HSE06+SOC gives GdFeO3-type barium zirconium sulfide a undoped conductivity over relaxation time (a, 900 K) of 0.00024 ×10¹⁸ per Ω m s, a undoped conductivity over relaxation time (b, 900 K) of 0.00034 ×10¹⁸ per Ω m s and a undoped conductivity over relaxation time (c, 900 K) of 0.00022 ×10¹⁸ per Ω m s.
r2SCAN+rVV10 predicts that CaAu₂BiSb in P2₁/m, no. 11 has a quadrupole coupling size (Bi) of 375 MHz, a highest NQR line (Bi) of 61.9 MHz, a field gradient Vzz (Sb) of -6.12 ×10²¹ V/m², a field gradient's asymmetry (Sb) of 0.78, a quadrupole coupling size (Sb) of 80.3 MHz and a highest NQR line (Sb) of 22.0 MHz.
r2SCAN meta-GGA gives YNiSi₃ in Cmmm, no. 65 a compliances at 0 K (S11) of 4.39 1/TPa, a compliances at 0 K (S22) of 3.55 1/TPa, a compliances at 0 K (S33) of 4.93 1/TPa, a compliances at 0 K (S12) of -0.86 1/TPa, a compliances at 0 K (S13) of -0.69 1/TPa and a compliances at 0 K (S23) of -0.82 1/TPa.
DFT (PBEsol) predicts that alpha-La₂WO₆ has a static dielectric constant of 21.7.
HSE06 hybrid DFT predicts that Cs₂NaSbBr₆ in Fm-3m, no. 225 has a theoretical smallest direct gap of 3.417 eV.
r2SCAN+rVV10 predicts that Sc₂CuSe in Cmcm, no. 63 has a magnetic moment of 0.00 μB/atom.
HISS gives a film with its surfaces parallel to the (10-10) planes of YPt₂Sn (≈12 Å thick, Pt → Ni substitution at the outermost Pt sites) a work function of 3.39 eV.
PET-OMAD-S (machine-learned potential) predicts that RuRh₈ in I4/mmm, no. 139 ((001) biaxial strain, ε = -2%) has an energy relative to the unstrained cell of 18.31 meV/atom and a mean in-plane stress, positive in tension of -11.46 GPa.
r2SCAN meta-GGA gives Ni₂CoS₄ in Imma, no. 74 a resistivity times mean free path along worst axis of 20.1 ×10⁻¹⁶ Ω m².
r2SCAN+rVV10 gives Cs3Sr2UTe6 in C2/m (remark: without LO-TO splitting) a highest zone-center phonon of 148 cm-1.
r2SCAN meta-GGA gives a sheet of VCl3 (on the lattice of TiCl3) a magnetic moment of 0.50 μB/atom.
r2SCAN+rVV10 gives Fr₂PdH₄ in P4₂/mnm, no. 136 a distance to the next valence band of 0.00 eV.
r2SCAN meta-GGA predicts that EuGeF₆ in Fm-3m, no. 225 has an energy above hull of 42 meV/atom, a cohesive energy of 4.65 eV/atom and a density of 3.75 g/cm³.
DFT (PBEsol) gives LiCu₂Si in Fm-3m, no. 225 (under 5 GPa pressure) a density of states within about 0.2 eV of the Fermi level of 0.214 states/eV per atom, a mean Fermi velocity of 10.90 10⁵ m/s, a shear modulus (Hill average) of 69.71 GPa, a Young's modulus (Hill average) of 179.6 GPa, an elastic constant C11 of 181.8 GPa and an elastic constant C12 of 121.0 GPa.
HSE06 hybrid DFT predicts that LiAgCu₂Br₄ in I-42m, no. 121 has a theoretical least direct gap of 2.73 eV and a theoretical band gap with spin-orbit coupling of 2.71 eV.
r2SCAN+U+rVV10 gives SrMn₃Br₈ in R-3m, no. 166 a hole mass (in the ab plane) of 2.6 m_e.
r2SCAN meta-GGA predicts that Mo₂CrGe in P4₂/mmc, no. 131 has a unscreened plasma energy of free electrons of 4.36 eV, a lowest plasmon of 21.85 eV, a sunlight absorbed by an opaque piece of 39 %, a daylight through a 10 nm film of 15 %, a width of hyperbolic range of 0.00 eV and a mean interband ε2 from 800 to 2500 nm of 47.
r2SCAN shifted to the HSE06 gap gives Ag₂WTe₄O₁₂ in C2/c, no. 15 a refractive index at 589 nm (along b) of 2.19, a refractive index at 589 nm (at 10° from a) of 2.25 and a refractive index at 589 nm (at 25° from c) of 2.29.
r2SCAN+rVV10 gives AgInBr4 in P-42c a mean Bader basin volume (Ag) of 24.5 Å³, a mean Bader basin volume (In) of 19.2 Å³ and a mean Bader basin volume (Br) of 38.6 Å³.
r2SCAN+rVV10 gives Mg2Cr2S5 in P2/m (remark: the magnetic order is undecided) a magnetic moment of 0.67 μB/atom.
r2SCAN+rVV10 predicts that CsYCdBr₆ in P312, no. 149 has an electron density of states mass of 0.76 m_e, an effective density of conduction states at 300 K of 1.7e+19 per cm³, a distance to the next conduction band of 1.03 eV, a hole mass of 7.0 m_e, a hole density of states mass of 11 m_e and an effective density of valence states at 300 K of 9.2e+20 per cm³.
r2SCAN meta-GGA gives Mn₂CoIn in F-43m, no. 216 ((111) biaxial strain, ε = -1%) (remark: not the ground state) a lowest optical phonon at the zone centre (negative if imaginary) of 141.6 cm⁻¹.
r2SCAN+rVV10 gives Rb₂CeAu₂Se₄ in C2/m, no. 12 a distance to the next valence band of 0.51 eV.
SCAN+rVV10 predicts that a 2D sheet of Hf₂SnSSe₅ in Cm, no. 8 (1-layer) has a theoretical smallest direct gap of 1.118 eV.